First-principles data

Al1 B3 Sb4 [P-6m2] by PBE+D3(BJ) -> unit-cell volume 178.9 Å³, number of formula units Z 1, volume per atom 22.37 Å³
Mg1 Te4 Zn3 [P-43m] by HSE06 -> cell volume 241.2 Å³, number of formula units Z 1
SiBr4 (silicon tetrabromide) [I-42m] by r²SCAN+rVV10 -> conventional cell volume 330.6 Å³, number of atoms in the cell 10, volume per atom 33.06 Å³
Sr3Fe2AmO8 [P1] by r²SCAN+U -> cell volume 192.5 Å³, number of formula units Z 1
S1 Sb1 Sc1 [P4/nmm] by PBEsol -> volume of the unit cell 126.5 Å³, number of formula units Z 2
P1 Rb1 Se3 [Immm] by MS2 -> unit cell volume (Z = 4) 642.1 Å³, volume per atom 32.11 Å³
Ag1 Au1 P3 [C2/m] by r2SCAN -> unit-cell volume 386.2 Å³, number of formula units Z 4
Ca1 O14 Si4 Ta2 [Pmc21] by r2SCAN -> conventional cell volume 593.0 Å³, number of formula units Z 2
Ca1 La6 Mg2 [C2/m] by r2SCAN -> unit cell volume 639.9 Å³, number of atoms in the cell 18
Al1 B2 Fe2 [Cmmm] by SevenNet-l3i5 (machine-learned potential) -> volume of the conventional unit cell 92.45 Å³, number of atoms in the cell 10
Ag2S (silver sulphide) [Fm-3m] by MACE-MPA-0 (machine-learned potential) -> cell volume 243.4 Å³, number of atoms in the cell 12
Ag1 Ca1 Ga1 [C2/m] by r2SCAN -> unit cell volume 264.2 Å³, number of formula units Z 4, volume per atom 22.02 Å³
Hf1 Ni6 Sb1 [P4/mmm] by PBEsol -> cell volume (Z = 1) 99.37 Å³
Cd2SSe [R-3m] by optB88-vdW -> volume of the conventional unit cell (hexagonal axes) 263.6 Å³, number of formula units Z 3, volume per atom 21.97 Å³
zircon-type lanthanum vanadate by HSE06+D3 -> cell volume V (24 atoms) 354.2 Å³
Pb3Si4Ge7 [Cm] by PBEsol -> unit-cell volume 703.8 Å³, number of atoms in the cell 28
Au1 In2 Ni2 [P3m1] by PBEsol -> volume of the conventional unit cell (Z = 1) 82.92 Å³, volume per atom 16.58 Å³
D022 tantalum trialuminide by SCAN -> cell volume V 124.1 Å³, number of atoms in the cell 8
Cl4 Cr2 Mg1 O2 [P21/c] by r²SCAN+rVV10 -> volume of the conventional unit cell (54 atoms) 987.1 Å³
Mo1 N1 Si1 W1 [Pmm2] by r2SCAN -> cell volume V 51.07 Å³, number of atoms in the cell 4
Hf5S4 [I4/m] by r2SCAN -> volume of the unit cell 352.0 Å³, number of formula units Z 2
Ge1 Sn1 [Imm2] by GFN1-xTB (tight binding) -> cell volume (12 atoms) 338.1 Å³
TlScO2 [Ima2] by PBEsol -> unit cell volume 281.6 Å³, number of atoms in the cell 16
CdGa4Sb4Se [R3m] by PBEsol -> unit-cell volume (hexagonal axes, Z = 3) 855.5 Å³
Co3 Pt1 [Cmmm] by EAM (force field) -> cell volume (Z = 2) 95.06 Å³
Si4 Ti2 V1 W1 [Pmmm] by PBEsol -> cell volume V (8 atoms) 110.7 Å³, volume per atom 13.83 Å³
Cr1 N4 Na1 Pu2 [Cmcm] by r2SCAN -> conventional cell volume 490.6 Å³, number of formula units Z 4, volume per atom 15.33 Å³
Mg2PdBi [P4/mmm] by PBEsol -> unit cell volume 82.70 Å³, number of formula units Z 1, volume per atom 20.67 Å³
Cl3 Cu1 Rb2 [I4/mmm] by PBEsol -> unit-cell volume (Z = 2) 349.9 Å³
Cd2InTe2I3 [P3m1] by r²SCAN+rVV10 -> unit cell volume 283.8 Å³, number of formula units Z 1
C5H10N2NiO8 [P-1] by rVV10 -> unit cell volume (52 atoms) 485.2 Å³, volume per atom 9.331 Å³
Fe1 O6 Zn5 [Cm] by MACE-MPA-0 (machine-learned potential) -> unit cell volume 301.5 Å³, number of atoms in the cell 24, volume per atom 12.56 Å³